DFT results

[r²SCAN+rVV10] PtAuBi6 (R-3): CIELAB lightness = 87, CIELAB a* (+ red, − green) = 2, CIELAB yellow-blue coordinate b* = 1, metric chroma C*ab = 2
[r2SCAN] V2W3Mo2 (C2/m): spectral width of the hyperbolic regime = 0.00 eV, average interband contribution to Im(ε) in the 800–2500 nm range = 42
[r2SCAN] perovskite KMgF3 (Pm-3m), at 600 K: median mean free path (MFP) of heat-conducting phonons = 2.0 nm, median vg of heat-carrying phonons = 3.2 km/s, median lifetime of heat-carrying phonons = 0.70 ps
[r²SCAN+D3] Ta2Te3 (C2/m): compression modulus = 44 GPa
[r²SCAN+U] calcium manganite (R-3), at 600 kelvin: lattice contribution to the thermal conductivity along a within one grain of size 100 nm = 4.2 W/mK, grain-interior phonon thermal conductivity parallel to b at 100 nm grain size = 4.2 W/mK, phonon thermal conductivity in the c direction inside one 100 nm grain = 3.0 W/mK
[r2SCAN] CoRhTe6 (R-3): nearest-neighbour Co–Te distance = 2.55 Å, nearest-neighbour Rh–Te distance = 2.65 Å
[r²SCAN+U] TiV3O8 (Cc): Vzz at the Ti nucleus = 2.42 ×10²¹ V/m², quadrupole asymmetry parameter for titanium = 0.76, magnitude of e²qQ/h at the Ti site = 14.4 MHz, max. NQR freq. (Ti) = 2.90 MHz
[r2SCAN] YHf2Cu4Si4 (Immm): DOS(EF) = 0.38 per eV per atom
[r2SCAN] Mn5As4(210) surface (P-43m): workfunction = 5.02 eV
[r2SCAN] ErYO2Te (P2_1/m) (remark: 4f levels left out): ΔE_hull = 0.0 meV per atom, theoretical density = 6.91 g cm⁻³, E_form (SOC) = -3.284 eV per atom
[r²SCAN shifted to the HSE06 gap] Tl2OsO2F4 (C2/m): refractive index at 37° from [001] at a wavelength of 589 nm = 1.86, refractive index at 589 nm for light polarized along b = 1.94, n(589 nm) at 39° from the a axis = 2.40
[r²SCAN+rVV10] MgI2(0001) [P-3m1] on top of ZrO2(001) [P4_2/nmc], lattice match 3: separation work = 0.257 J m⁻², minimum atom–atom distance between film and substrate = 3.39 Å, interface dipole = -0.364 eV